First-principles data

When amorphous Hf62Sr38 oxynitride with 20% N is calculated with r2SCAN+rVV10 (remark: a learned potential made the glass; this method failed its lab check; its conductivities tend to be low), the κAF(300 K) is 0.667 W/m·K and the thermal diffusivity κ/(ρc) at 300 K is 0.304 mm²/s.

We ran r2SCAN+rVV10 on amorphous As13Ge10Te77 (remark: a learned potential made the glass; this method failed its lab check; its conductivities tend to be low) and found that its κAF(300 K) is 0.126 W/m·K and its thermal diffusivity κ/(ρc) at 300 K is 0.109 mm²/s.

When melt-quenched amorphous Ge–Te–Se (26 at.% Ge, 31 at.% Te and 43 at.% Se) is calculated with r2SCAN+rVV10 (remark: a learned potential made the glass; this method failed its lab check; its conductivities tend to be low), the κAF(300 K) is 0.128 W/m·K and the thermal diffusivity κ/(ρc) at 300 K is 0.107 mm²/s.

We ran r2SCAN+rVV10 on amorphous Bi69Al21Si10 oxide (remark: a learned potential made the glass; this method failed its lab check; its conductivities tend to be low) and found that its κAF(300 K) is 0.503 W/m·K and its thermal diffusivity κ/(ρc) at 300 K is 0.248 mm²/s.

When melt-quenched amorphous GaSiWOx (Ga:Si:W = 51:30:19) is calculated with r2SCAN+rVV10 (remark: a learned potential made the glass; this method failed its lab check; its conductivities tend to be low), the κAF(300 K) is 0.546 W/m·K and the thermal diffusivity κ/(ρc) at 300 K is 0.276 mm²/s.

We ran r2SCAN+rVV10 on melt-quenched amorphous LaBaHfOx (La:Ba:Hf = 76:18:6) (remark: a learned potential made the glass; this method failed its lab check; its conductivities tend to be low) and found that its κAF(300 K) is 0.680 W/m·K and its thermal diffusivity κ/(ρc) at 300 K is 0.341 mm²/s.

We ran r2SCAN+rVV10 on amorphous Ta68Zr18Al14 oxide (remark: a learned potential made the glass; this method failed its lab check; its conductivities tend to be low) and found that its κAF(300 K) is 0.739 W/m·K and its thermal diffusivity κ/(ρc) at 300 K is 0.324 mm²/s.

When melt-quenched amorphous Sn–Ge–Se (12 at.% Sn, 16 at.% Ge and 72 at.% Se) is calculated with r2SCAN+rVV10 (remark: a learned potential made the glass; this method failed its lab check; its conductivities tend to be low), the κAF(300 K) is 0.135 W/m·K and the thermal diffusivity κ/(ρc) at 300 K is 0.107 mm²/s.

When amorphous Hf36Ta29Al18Zr17 oxide is calculated with r2SCAN+rVV10 (remark: a learned potential made the glass; this method failed its lab check; its conductivities tend to be low), the κAF(300 K) is 0.823 W/m·K and the thermal diffusivity κ/(ρc) at 300 K is 0.333 mm²/s.

When amorphous Zr47Al29Ta24 oxide is calculated with r2SCAN+rVV10 (remark: a learned potential made the glass; this method failed its lab check; its conductivities tend to be low), the κAF(300 K) is 0.924 W/m·K and the thermal diffusivity κ/(ρc) at 300 K is 0.378 mm²/s.

We ran r2SCAN+rVV10 on melt-quenched amorphous TaHfOx (Ta:Hf = 59:41) (remark: a learned potential made the glass; this method failed its lab check; its conductivities tend to be low) and found that its κAF(300 K) is 0.712 W/m·K and its thermal diffusivity κ/(ρc) at 300 K is 0.310 mm²/s.

We ran r2SCAN+rVV10 on melt-quenched amorphous SiLaZrOx (Si:La:Zr = 54:40:6) (remark: a learned potential made the glass; this method failed its lab check; its conductivities tend to be low) and found that its κAF(300 K) is 0.630 W/m·K and its thermal diffusivity κ/(ρc) at 300 K is 0.313 mm²/s.

We ran r2SCAN+rVV10 on melt-quenched amorphous AlNaPSiOx (Al:Na:P:Si = 54:25:11:10) (remark: a learned potential made the glass; this method failed its lab check; its conductivities tend to be low) and found that its κAF(300 K) is 0.959 W/m·K and its thermal diffusivity κ/(ρc) at 300 K is 0.444 mm²/s.

When melt-quenched amorphous Ge–Sb–Se (19 at.% Ge, 25 at.% Sb and 56 at.% Se) is calculated with r2SCAN+rVV10 (remark: a learned potential made the glass; this method failed its lab check; its conductivities tend to be low), the κAF(300 K) is 0.160 W/m·K and the thermal diffusivity κ/(ρc) at 300 K is 0.120 mm²/s.

When melt-quenched amorphous NbTiOx (Nb:Ti = 68:32) is calculated with r2SCAN+rVV10 (remark: a learned potential made the glass; this method failed its lab check; its conductivities tend to be low), the κAF(300 K) is 0.867 W/m·K and the thermal diffusivity κ/(ρc) at 300 K is 0.391 mm²/s.

We ran r2SCAN+rVV10 on amorphous Si56La35Sr9 oxide (remark: a learned potential made the glass; this method failed its lab check; its conductivities tend to be low) and found that its κAF(300 K) is 0.625 W/m·K and its thermal diffusivity κ/(ρc) at 300 K is 0.312 mm²/s.